r2SCAN+rVV10 predicts that monoclinic K2MnP2S6 [P2_1/c] has an energy above the convex hull of 0.0 meV per atom, an E_coh per atom of 3.73 eV per atom and a D_calc of 2.43 g/cc.